DFT results

PET-OMat-S (machine-learned potential) predicts that Fe5Pt2Ni3 [P4/mmm] has a unit cell volume (Z = 1) of 122.3 Å³.
r²SCAN predicts that CaRh3InGe [P-6m2] has a unit cell volume (Z = 1) of 111.3 Å³.
r²SCAN gives Li7Ta7WO24 [R3, no. 146] a unit cell volume (hexagonal axes) of 1259 Å³ and a number of atoms in the cell of 117.
BEEF-vdW gives Sr2ScNbO6 [Fm-3m] a unit cell volume (40 atoms) of 547.0 Å³.
HSE predicts that K4Cu4Se3S [Imm2, no. 44] has a cell volume V of 576.5 Å³ and a number of formula units Z of 2.
PET-OMat-S (machine-learned potential) predicts that Sn5Ge4Si [Imm2] has a volume of the conventional unit cell (20 atoms) of 589.6 Å³.
MACE-MPA-0 (machine-learned potential) predicts that Y3PdAl3Ge2 [P-62m, no. 189] has a volume of the unit cell (Z = 1) of 181.7 Å³.
GGA-PBEsol gives AgRhSe2 [R-3m, no. 166] a unit cell volume (hexagonal axes, Z = 3) of 223.8 Å³ and a volume per atom of 18.65 Å³.
PET-OMat-S (machine-learned potential) gives InBGaAl2As5 [R3m, no. 160] a cell volume V (hexagonal axes) of 684.4 Å³ and a number of atoms in the cell of 30.
r²SCAN predicts that half-Heusler MgPtSb has a cell volume V of 249.2 Å³ and a number of atoms in the cell of 12.
GGA-PBEsol gives W2GeSi3 [Cm, no. 8] a cell volume V of 164.9 Å³, a number of formula units Z of 2 and a volume per atom of 13.74 Å³.
HSE predicts that Pb2ThO4 [I4/mmm, no. 139] has a cell volume of 265.9 Å³ and a number of formula units Z of 2.
HSE gives Fr2PtH4 [I4/mmm, no. 139] a volume of the unit cell of 362.5 Å³ and a number of atoms in the cell of 14.
PET-OMAD-S (machine-learned potential) gives Pt3Zn3GaSn [Amm2, no. 38] a volume of the unit cell (Z = 2) of 245.4 Å³.
GGA-PBEsol gives MgNi6Ge6 [P6/mmm, no. 191] a unit cell volume (13 atoms) of 170.0 Å³ and a volume per atom of 13.07 Å³.
r²SCAN gives Sr2Ag3In [Cm] a volume of the conventional unit cell of 319.1 Å³ and a number of atoms in the cell of 12.
DFT-LDA gives Ge2SSe [Pmc21, no. 26] a volume of the unit cell of 161.0 Å³, a number of formula units Z of 2 and a volume per atom of 20.13 Å³.
rVV10 gives Te4As3PI4 [P3m1, no. 156] a cell volume V (Z = 1) of 388.3 Å³.
PET-MAD-S 1.6 (machine-learned potential) gives ZrRuSi [P-62m] a unit cell volume (Z = 3) of 142.7 Å³.
GGA-PBEsol predicts that Zn7Al [Fm-3m, no. 225] has a unit cell volume of 462.5 Å³ and a number of atoms in the cell of 32.
r²SCAN gives B2 LaHg a unit cell volume of 59.14 Å³ and a number of formula units Z of 1.
TPSS predicts that LaScCu2 [Fm-3m, no. 225] has a cell volume (Z = 4) of 330.6 Å³.
HSE predicts that Ba2Pb2SbSe2Br [I4/mmm, no. 139] has a unit-cell volume (Z = 2) of 575.7 Å³.
r²SCAN predicts that SiO2 [C2, no. 5] has a volume of the conventional unit cell of 409.6 Å³, a number of formula units Z of 8 and a volume per atom of 17.06 Å³.